Computed values

Task: estimate the r²SCAN result for tetragonal WMo2 (I4/mmm, No. 139).
Answer: states at Fermi level with spin-orbit coupling 0.49 per eV per atom

Q: What does r²SCAN give for CuAu6Zn8 (R-3)?
A: The states at Fermi level with spin-orbit coupling is 0.31 per eV per atom.

Q: What does r²SCAN give for trigonal Y3BiS2 (P-3m1, No. 164)?
A: The states at Fermi level with spin-orbit coupling is 0.34 per eV per atom.

Task: estimate the r²SCAN result for monoclinic La8Co3Ir (Cm, No. 8).
Answer: states at Fermi level with spin-orbit coupling 0.72 per eV per atom and cohesive energy with spin-orbit coupling 4.32 eV/atom

Task: estimate the r²SCAN result for Ag4Sb3S8 (R-3m).
Answer: states at Fermi level with spin-orbit coupling 0.73 per eV per atom

Q: What does r²SCAN give for tetragonal Ca2Au2In (P4/mbm, No. 127)?
A: The states at Fermi level with spin-orbit coupling is 0.54 per eV per atom.

Task: estimate the r²SCAN result for trigonal ScMgPt2Al2 (P-3m1, No. 164).
Answer: states at Fermi level with spin-orbit coupling 0.43 per eV per atom and cohesive energy with spin-orbit coupling 4.87 eV/atom

Q: What does r²SCAN give for ZrIr4Zn2Ge (P4/mmm)?
A: The states at Fermi level with spin-orbit coupling is 0.23 per eV per atom.

Q: What does r²SCAN give for Sr2AuSn3 (Cm)?
A: The states at Fermi level with spin-orbit coupling is 0.51 per eV per atom.

Q: What does r²SCAN give for trigonal Ti10CuSn6 (P-31m, No. 162)?
A: The states at Fermi level with spin-orbit coupling is 0.69 per eV per atom.

Task: estimate the r²SCAN result for RuIr (P-6m2).
Answer: states at Fermi level with spin-orbit coupling 0.93 per eV per atom and cohesive energy with spin-orbit coupling 6.28 eV/atom

Task: estimate the r²SCAN result for tetragonal NpCoBeP2 (I-4m2, No. 119).
Answer: states at Fermi level with spin-orbit coupling 0.64 per eV per atom